Simulation summary

## Cu2Ca3O4Br2 [I4/mmm, #139]
r2SCAN+D3(BJ) results
unit cell volume (22 atoms): 343.5 Å³

## ThRh3 [Pm-3m]
DFT-PBE results
cell volume V (4 atoms): 70.28 Å³

## 6H-B NiBa3Sb2O9
r2SCAN+rVV10 results
cell volume (Z = 2): 412.8 Å³

## CuH [P63mc, #186]
HSEsol results
unit cell volume (4 atoms): 31.20 Å³

## InCu2Ca2 [P4/mbm, #127]
DFT-r2SCAN results
unit cell volume (Z = 2): 222.8 Å³
volume per atom: 22.28 Å³

## PdCa5 [P-62m, #189]
DFT-PBEsol results
unit cell volume (6 atoms): 191.1 Å³

## V4NiRh3 [Amm2]
DFT-PBEsol results
unit cell volume: 205.1 Å³
number of formula units Z: 2
volume per atom: 12.82 Å³

## Ga15Zn8BO32 [R-3m, #166]
r2SCANh results
cell volume (hexagonal axes): 1683 Å³
number of formula units Z: 3

## Sr2HfRuO6 [P4/mmm]
DFT-r2SCAN results
volume of the unit cell: 129.7 Å³
number of atoms in the cell: 10

## Ni2SiO5 [P-1, #2]
r2SCAN+U results
cell volume (Z = 2): 165.9 Å³

## Re2MoTi [Fm-3m, #225]
PET-OMat-S (machine-learned potential) results
conventional cell volume: 244.3 Å³
number of formula units Z: 4
volume per atom: 15.27 Å³

## GaScN2 [R3m, #160]
HSE06+D3 results
cell volume V (hexagonal axes): 150.8 Å³
number of atoms in the cell: 12
volume per atom: 12.57 Å³

## Fe6W2SiGe3 [I4mm, #107]
MACE-MPA-0 (machine-learned potential) results
unit-cell volume: 283.1 Å³
number of formula units Z: 2
volume per atom: 11.80 Å³

## NiSi2 [Fm-3m]
DFT-PBE results
volume of the conventional unit cell (Z = 4): 161.4 Å³

## WNbSi4 [C2/m, #12]
DFT (LDA) results
unit cell volume: 164.3 Å³
number of atoms in the cell: 12

## cubic antiperovskite Ca3GeO
MACE-MPA-0 (machine-learned potential) results
unit cell volume: 109.3 Å³
number of formula units Z: 1
volume per atom: 21.86 Å³

## Ti2NbZrGe2 [I4mm, #107]
DFT-HSE06 results
unit cell volume (12 atoms): 204.2 Å³

## RhVSb [Pnma, #62]
DFT-r2SCAN results
cell volume: 207.5 Å³
number of atoms in the cell: 12

## Zn2Sn4Pb2SeS7 [P1, #1]
DFT-PBEsol results
unit cell volume: 387.7 Å³
number of formula units Z: 1

## NbLiO3 [C2/m, #12]
SevenNet-l3i5 (machine-learned potential) results
unit cell volume: 501.8 Å³
number of formula units Z: 8
volume per atom: 12.55 Å³

## Al2Ag4TiSc [P4/mmm, #123]
DFT-r2SCAN results
conventional cell volume (8 atoms): 136.0 Å³

## GaLiK2F6 [Fm-3m, #225]
PET-OMAD-S+D3(BJ) (machine-learned potential) results
unit cell volume: 485.5 Å³
number of atoms in the cell: 40
volume per atom: 12.14 Å³

## Y2Co3Ge5 [C2/c]
DFT-PBE results
unit cell volume: 655.2 Å³
number of formula units Z: 4

## GaSc3N4 [Imma]
DFT-PBE results
unit cell volume: 357.8 Å³
number of formula units Z: 4

## SnLa2MgO6 [R-3, #148]
DFT-r2SCAN results
unit-cell volume (hexagonal axes, 30 atoms): 386.8 Å³

## WPtCl6 [P-1, #2]
r2SCAN+rVV10 results
unit cell volume (Z = 2): 430.6 Å³

## KHI2 [I4/mcm, #140]
DFT-HSE06 results
unit cell volume: 577.9 Å³
number of atoms in the cell: 16

## RuOsMg2O8 [P2, #3]
HSE03 results
unit cell volume (Z = 1): 129.3 Å³

## Bi3S4 [R-3m, #166]
rVV10 results
unit cell volume (hexagonal axes): 570.1 Å³
number of formula units Z: 3

## Cr2V2BP2 [P-62m, #189]
DFT-PBE results
conventional cell volume: 245.3 Å³
number of atoms in the cell: 21

## zinc blende SiC
vdW-DF-cx results
conventional cell volume (Z = 4): 84.59 Å³

## Tl2TeI6 [P21/c, #14]
OFR2 results
unit cell volume (Z = 2): 713.3 Å³
volume per atom: 39.63 Å³